Computed values

Mg2ZrTiN4 (P2/m) by r2SCAN => energy above the convex hull 39 meV per atom, cohesive energy Ec 5.67 eV per atom, crystallographic density Dx 4.75 g cm⁻³